Computed values

hexagonal Zr5Si3N (P63/mcm) / a learned potential, quasi-harmonic to first order, at constant pressure, without any electrons' part, on a structure that the potential relaxed and DFT didn't / constant-pressure heat capacity at room temperature from a machine-learning potential: 198.0 J/(mol K)
orthorhombic Sc3TaS7 (scandium tantalum sulfide) (Cccm) / a learned potential, quasi-harmonic to first order, at constant pressure, without any electrons' part, on a structure that the potential relaxed and DFT didn't / constant-pressure heat capacity at room temperature from a machine-learning potential: 246 J/(mol K)